Crystal & Space group & Case & Theory & Result & experimental value \\
\hline
Sr2BaAs2 & P-3m1 & - & r²SCAN+rVV10 & bulk/shear modulus ratio 1.99; longitudinal acoustic velocity 3.57 km s⁻¹; transverse speed of sound 1.96 km s⁻¹; average sound velocity 2.18 km s⁻¹; T_Debye 197 K; minimum lattice thermal conductivity κ_min 0.38 W m⁻¹ K⁻¹ & - \\
Rh3Si4 & Pnma & (201) face & r²SCAN & workfunction 4.46 eV & - \\
Ga2InBa2Sb4 & C2/m & - & r²SCAN+rVV10 & Ba 5d contribution to N(E_F) in states per eV per Ba atom 0.13; In 5s contribution to N(E_F) in states per eV per In atom 0.11; In 5p contribution to N(E_F) in states per eV per In atom 0.089; Ga 4s contribution to N(E_F) in states per eV per Ga atom 0.099; Ga 4p contribution to N(E_F) in states per eV per Ga atom 0.17; Sb 5s contribution to N(E_F) in states per eV per Sb atom 0.020 & - \\
rhombohedral Al4C3 & - & +3.6% shear strain between [0001] and [11-20] & r²SCAN & lowest zone-centre optic mode frequency (negative when imaginary) 174.9 cm⁻¹; ε_∞ (isotropic average) 7.263; mean long-wavelength refractive index 2.695 & unstrained Al4C3 (hexagonal, R-3m): refractive index = 2.7 (at 589 nm) \\
Re3Nb2Hf & P4/mmm & - & r²SCAN & density of states at the Fermi level 0.62 per eV per atom & - \\
CuSCN & Pbca & - & HSE06 & formation enthalpy 0.14 eV atom⁻¹ & - \\
GaAgHf & P-6m2 & - & GGA-PBEsol & elastic stiffness coefficient c13 87.77 GPa; elastic stiffness coefficient c33 183.1 GPa; elastic stiffness coefficient c44 65.67 GPa; orientationally averaged unscreened plasma frequency 4.471 eV; free-carrier plasma energy in the ab plane 3.671 eV; intraband plasma energy for polarisation parallel to the c axis 5.747 eV & - \\
R-3m SnSb2Te4(0001) on Fm-3m Li2Se(111) & - & - & r²SCAN+rVV10 with HSE06 band edges & ΔE_v (SnSb2Te4 relative to Li2Se) 0.63 eV; ΔE_c (SnSb2Te4 relative to Li2Se) -2.83 eV & - \\
K3SrP2O8 & C2/m & - & r²SCAN & magnetic moment 0.00 μB per atom & - \\
SnBeAsP & I212121 & phosphorus vacancy, in the growth that favours it most & r²SCAN with HSE06 band edges & defect formation enthalpy with the Fermi energy at midgap 1.55 eV & - \\
Nb2O2F3 & C2/c & - & r²SCAN & K_0 107 GPa & - \\
C7H3F2N & P21/m & at 6 GPa & G0W0+BSE & lowest direct exciton binding energy 1.097 eV; lowest optically allowed excitonic transition energy 4.079 eV; index of refraction at 589 nm (excitons included) 1.852 & - \\
CaLa2Se4 & I-42d & - & r²SCAN & ordinary refractive index 2.760; n (E ∥ c) 2.777 & - \\
Pm-3m NiAl(111) on Pa-3 SrN2O6(111) & - & - & r²SCAN+rVV10 & shortest distance across the interface 1.77 Å; potential step due to the interface dipole -1.21 eV & - \\
Li2KF3 & Immm & +1.6% biaxial strain in the (010) plane, other dimensions held & G0W0+BSE & lowest direct exciton binding energy 1.766 eV; lowest optically allowed excitonic transition energy 9.889 eV; index of refraction at 589 nm (excitons included) 1.406 & - \\
GaTeI & Pnma & (010) face & r²SCAN+D4 & valence band maximum below the vacuum level 6.00 eV & - \\